First-principles data

- Cr₂Ag₂SiS₆ in C2/m, monoclinic: DFT (r2SCAN) elastic tensor component C44 1.1 GPa, elastic tensor component C55 7.9 GPa, elastic tensor component C66 50.2 GPa, elastic tensor component C15 6.4 GPa, elastic tensor component C25 3.5 GPa, elastic tensor component C35 31.1 GPa
- CaCu2Ga5 in Immm: DFT (r2SCAN) elastic tensor component C11 133 GPa, elastic tensor component C12 51.9 GPa, elastic tensor component C13 30.4 GPa, elastic tensor component C22 158 GPa, elastic tensor component C23 58.0 GPa, elastic tensor component C33 135 GPa
- CoLa₂CaO₆ in P1̄, triclinic: r2SCAN+U elastic tensor component C44 69.0 GPa, elastic tensor component C55 78.2 GPa, elastic tensor component C66 62.0 GPa, elastic tensor component C14 -2.6 GPa, elastic tensor component C15 0.8 GPa, elastic tensor component C16 22.5 GPa
- Ni₂ZrHf₃ in Fmm2, orthorhombic: DFT (r2SCAN) elastic tensor component C11 182 GPa, elastic tensor component C12 108 GPa, elastic tensor component C13 81.7 GPa, elastic tensor component C22 178 GPa, elastic tensor component C23 146 GPa, elastic tensor component C33 201 GPa
- Cr2TiSe4 in C2/m: DFT (r2SCAN) elastic tensor component C46 5.1 GPa
- Rh₅NiMg₆ in Immm, orthorhombic: DFT (r2SCAN) elastic tensor component C44 79.8 GPa, elastic tensor component C55 46.4 GPa, elastic tensor component C66 79.6 GPa
- Nb₂InS₄ in Imm2, orthorhombic: DFT (r2SCAN) elastic tensor component C44 16.9 GPa, elastic tensor component C55 53.5 GPa, elastic tensor component C66 8.1 GPa
- Zr2S in P63/mmc: DFT (r2SCAN) elastic tensor component C11 188 GPa, elastic tensor component C12 85.7 GPa, elastic tensor component C13 79.1 GPa, elastic tensor component C33 271 GPa, elastic tensor component C44 80.4 GPa